First-principles data

| Formula | Space group | Theory | Result |
|---|---|---|---|
| Cu2EuBaSe2F2 | P4mm, #99 | SevenNet-l3i5 (machine-learned potential) | cell volume (8 atoms) 156.7 Å³ |
| RuNiMgGa | F-43m | LAK | cell volume 219.7 Å³; number of atoms in the cell 16 |
| RuZr3N4 | P-6m2, #187 | r2SCAN meta-GGA | cell volume (8 atoms) 92.68 Å³ |
| Ag2SiTe2Se | Cmc21 | r2SCAN meta-GGA | cell volume (24 atoms) 681.8 Å³ |